Simulation summary

DFT-r2SCAN run on orthorhombic SrCa3Au2 [Pmc21] finished: L* = 87, CIE 1976 a* coordinate = -1, CIELAB yellow-blue coordinate b* = 3, C* (CIELAB color) = 4
DFT-r2SCAN run on KDP-type NH6AsO4 finished: As quadrupolar coupling magnitude = 7.46 MHz, highest As NQR frequency = 3.73 MHz, Vzz(O) = 12.7 ×10²¹ V/m², oxygen electric field gradient (EFG) asymmetry parameter = 0.47, O quadrupolar coupling magnitude = 7.87 MHz, highest O NQR frequency = 2.27 MHz
DFT-r2SCAN run on triclinic KSm(SO4)2 [P-1] (remark: 4f levels left out) finished: distance to the convex hull = 6 meV atom⁻¹, density = 3.88 g cm⁻³
r²SCAN with HSE06 band edges run on monoclinic YSc5N6 [C2/m], point defect Zr_Y, in the growth that favours it most (remark: further charges may be stable; Its formation energy is below zero at every Fermi level, so either the crystal takes up this defect in bulk, or a competing phase that would limit it isn't listed) finished: formation energy (EF = Eg/2) = -1.17 eV
DFT-r2SCAN run on cubic Laves phase CaNi2 (remark: without LO-TO splitting) finished: highest phonon wavenumber at q = 0 (without LO–TO splitting) = 236 cm⁻¹
DFT-r2SCAN run on rhombohedral Ba2RuCuGa6 [R-3m] finished: Ru quadrupolar coupling magnitude = 19.1 MHz, highest Ru NQR frequency = 5.73 MHz, Vzz(Cu) = 2.27 ×10²¹ V/m², copper electric field gradient (EFG) asymmetry parameter = 0.00, Cu quadrupolar coupling magnitude = 12.1 MHz, highest Cu NQR frequency = 6.04 MHz
DFT-r2SCAN run on tetragonal HfV2WO10 [P4], point defect Ti_V, 1 in 4 finished: net μ_spin per cell = 1 μB, maximum local spin moment = 0.312 μB
DFT-r2SCAN run on (105)-oriented orthorhombic YCoSi2 surface [Immm], no spin finished: surface energy σ = 1.43 J m-2
r²SCAN+rVV10 run on triclinic AuS2O6F2 [P-1] finished: G-modulus = 7.4 GPa, elastic modulus (E) = 19.2 GPa, Poisson's ratio σ = 0.30, density = 4.22 g cm⁻³, bulk modulus = 14.2 GPa, elastic anisotropy (universal index) = 7.7
DFT-r2SCAN run on Li2TaNbRu2Ge2 [P-4m2] finished: in-plane electron effective mass m*ab = 0.43 m0, effective electron mass in the c direction = 0.32 m0
r²SCAN+U run on BiMnO3 [C2/c], at 600 K finished: median mean free path of heat-carrying phonons = 8.1 nm, median group velocity of heat-carrying phonons = 2.1 km s⁻¹, median phonon lifetime (heat-carrying modes) = 3.7 ps
DFT-r2SCAN run on orthorhombic RhPd2 [Immm] finished: occupation n_4d per Rh atom = 8.1, occupied Rh 4d band center relative to the Fermi level = -2.62 eV, occupation n_4d per Pd atom = 9.2, occupied Pd 4d band center relative to the Fermi level = -2.94 eV
DFT-r2SCAN run on orthorhombic Pd2RhSe2 [Ibam] finished: ε″ (interband, 0.5 eV) = 40, ε″ (interband, 0.75 eV) = 41, ε″ (interband, 1 eV) = 32, ε″ (interband, 1.25 eV) = 28, ε″ (interband, 1.5 eV) = 26, ε″ (interband, 2 eV) = 23
DFT-r2SCAN run on orthorhombic Rh2AsO6 [Pnnm] finished: free-carrier plasma frequency = 1.27 eV, rms electron group velocity at EF = 1.21 ×10⁵ m/s, figure of merit ρ0λ = 40.4 ×10⁻¹⁶ Ω m², lowest free-carrier plasma energy = 0.93 eV, maximum Drude plasma frequency = 1.50 eV, figure of merit ρλ along the optimal transport axis = 33.2 ×10⁻¹⁶ Ω m²
DFT-r2SCAN run on L12 NdPt3 (remark: metallic, and in good metals electrons carry most of the heat) finished: bulk modulus divided by modulus of rigidity = 2.68, longitudinal sound velocity = 3.91 km s⁻¹, vt = 1.95 km s⁻¹, vm = 2.19 km s⁻¹, Debye temperature θD = 248 K, κL,min = 0.63 W/m-K
r²SCAN with HSE06 band edges run on triclinic La2Si2O7 [P1], point defect C_O, site 1a at 0.56 0.63 0.11 finished: number of unpaired electrons in the +4 charge state = 0.00, number of unpaired electrons in the +2 charge state = 0.00, number of unpaired electrons in the +1 charge state = 1, number of unpaired electrons in the 0 charge state = 0.00, number of unpaired electrons in the -1 charge state = 1, number of unpaired electrons in the -2 charge state = 0.00